{"formula": "SnTlCsF₆", "sg": "#149", "xc": "DFT (PBEsol)", "unit cell volume (Z = 1) [Å³]": 208.2, "volume per atom [Å³]": 23.14}